{"formula": "Cs2AgPuCl6", "sg": "No. 225", "xc": "r2SCAN+U", "V/N [Å^3/atom]": 32}
{"formula": "CrNpO4(OH)2", "sg": "No. 2", "xc": "r²SCAN", "shortest O–H bond length [Å]": 0.97, "shortest Np–O bond length [Å]": 1.91, "shortest Cr–O bond length [Å]": 1.94}
{"formula": "CeHf3O8", "sg": "No. 1", "xc": "r²SCAN", "gravimetric heat capacity at constant volume (298 K) [J g⁻¹ K⁻¹]": 0.289}
{"formula": "Y8GeAs4S3", "sg": "No. 166", "case": "neutral missing S atom (v_S), 32-site supercell", "xc": "HISS", "D(E) averaged from about 0.4 eV below to about 0.4 eV above EF [states/eV per atom]": 0.225}
{"formula": "monolayer PdSe2 on TiSe2", "xc": "r2SCAN+rVV10", "unrelaxed interfacial cleavage energy [J/m²]": 0.271, "interlayer spacing at the contact [Å]": 3.17, "contact work function [eV]": 5.53, "vacuum level with the sheet relative to that without it [eV]": -0.186}
{"formula": "Ti2Bi3Sb", "sg": "No. 42", "xc": "r²SCAN", "average net Bader charge per Ti atom [e]": 1.04, "average net Bader charge per Bi atom [e]": -0.46, "average net Bader charge per Sb atom [e]": -0.71}
{"formula": "K2TeBr4I2", "sg": "No. 87", "xc": "HSE", "lowest Γ-point phonon frequency excluding acoustic modes (imaginary reported as negative) [cm⁻¹]": 12.71}
{"formula": "CuPdCl4", "sg": "No. 12", "xc": "r2SCAN+U+rVV10", "average net Bader charge per Cu atom [e]": 0.99, "average net Bader charge per Pd atom [e]": 0.71, "average net Bader charge per Cl atom [e]": -0.43}